MEAM (force field) predicts that L10 NiCo in P4/mmm, tetragonal has a conventional cell volume of 22.03 Å³ and a number of atoms in the cell of 2.